Computed values

MgTa$_2$S$_4$ (space group Imm2, no. 44) by HSE06 + spin-orbit coupling → relaxation-time-normalized electrical conductivity of the undoped crystal parallel to the a axis at room temperature 0.00013 ×10¹⁸ per Ω m s, relaxation-time-normalized electrical conductivity of the undoped crystal parallel to the a axis at 600 K 0.043 ×10¹⁸ per Ω m s, relaxation-time-normalized electrical conductivity of the undoped crystal parallel to the a axis at 900 K 0.40 ×10¹⁸ per Ω m s, intrinsic σ/τ along b at room temperature 0.00023 ×10¹⁸ per Ω m s, intrinsic σ/τ along b at 600 K 0.076 ×10¹⁸ per Ω m s, intrinsic σ/τ along b at 900 K 0.68 ×10¹⁸ per Ω m s
β-stannous sulfide by r²SCAN + spin-orbit coupling (remark: The undoped crystal's own electrons and holes change the coefficient by 10 μV/K or more up to 10¹⁸ per cm³ at 600 K and up to 10¹⁹ at 900 K, and the second set's often at heavier doping and lower temperature too. Those values hang on the gap, and on giving electrons and holes the same relaxation time. r2SCAN usually makes a gap too narrow. HSE06 gives these bands a gap of 0.55 eV) → relaxation-time-normalized electrical conductivity of the undoped crystal parallel to the a axis at room temperature 0.0023 ×10¹⁸ per Ω m s, relaxation-time-normalized electrical conductivity of the undoped crystal parallel to the a axis at 600 K 0.12 ×10¹⁸ per Ω m s, relaxation-time-normalized electrical conductivity of the undoped crystal parallel to the a axis at 900 K 0.60 ×10¹⁸ per Ω m s, intrinsic σ/τ along b at room temperature 0.0039 ×10¹⁸ per Ω m s, intrinsic σ/τ along b at 600 K 0.23 ×10¹⁸ per Ω m s, intrinsic σ/τ along b at 900 K 1.2 ×10¹⁸ per Ω m s